Calculated properties

Task: estimate the r2SCAN meta-GGA result for Al4GaPt3Y2 (P-4m2) (remark: metallic, and in good metals electrons carry most of the heat).
Answer: bulk/shear modulus ratio 4.99, P-wave velocity VP 4.32 km/s, transverse elastic wave velocity vt 1.72 km/s, Debye-averaged speed of sound 1.95 km/s, TD 219 K and minimum lattice contribution to the thermal conductivity 0.62 W/mK

Q: What does r2SCAN meta-GGA give for CCaFe2Si (Cmcm) (remark: metallic, and in good metals electrons carry most of the heat)?
A: The bulk/shear modulus ratio is 1.73, the P-wave velocity VP is 6.58 km/s, the transverse elastic wave velocity vt is 3.76 km/s, the Debye-averaged speed of sound is 4.18 km/s, the TD is 522 K and the minimum lattice contribution to the thermal conductivity is 1.4 W/mK.